[PBEsol] Sr4PtAu (P4/mmm): DOS within ~0.2 eV of E_F = 0.600 states/eV per atom, shear modulus (VRH average) = 9.45 GPa, isotropic Young's modulus in the Voigt–Reuss–Hill (VRH) scheme = 25.76 GPa, elastic stiffness constant C11 = 44.74 GPa, elastic stiffness constant C12 = 37.20 GPa, elastic stiffness constant C13 = 13.04 GPa
[r2SCAN+rVV10] SnO on BiOBr: interface binding energy = 9.88 meV/Å², interfacial distance = 3.79 angstrom, interface dipole Δ = 0.0401 eV
[HSE12s] Au5Al (Cmmm): lowest zone-center optical phonon frequency (negative if imaginary) = 53.76 cm-1
[r2SCAN with HSE06 band edges] theta-Al2O3, Mg atom occupying an Al lattice site, Wyckoff site 4i, x = 0.34, y = 0, z = 0.18 (remark: further charges may be stable): unpaired electron count at charge 0 = 1, unpaired electron count at charge -1 = 0.00
[r2SCAN] Ba2B2O5 (P21/c): rms vibrational amplitude of Ba in the a direction at 298 K = 0.094 angstrom, root mean square displacement (RMSD) of Ba along the crystallographic b axis at 298 K = 0.100 angstrom, u_rms,∥c(Ba, 298 K) = 0.106 angstrom, rms vibrational amplitude of B in the a direction at 298 K = 0.101 angstrom, root mean square displacement (RMSD) of B along the crystallographic b axis at 298 K = 0.091 angstrom, u_rms,∥c(B, 298 K) = 0.101 angstrom
[SG4] KTe (Pbam), on the lattice of RbTe: lowest zone-center optical phonon frequency (negative if imaginary) = 16.84 cm-1
[r2SCAN+rVV10 with HSE06 band edges] Sr2AlGeP (P21/m), Ge vacancy (remark: further charges may be stable): unpaired electron count at charge +2 = 0.00, unpaired electron count at charge +1 = 1, unpaired electron count at charge 0 = 0.00
[SCAN] AgCO3 (R-3c), biaxial ε_∥ = +2%, (0001) plane: calculated band gap = 0.00 eV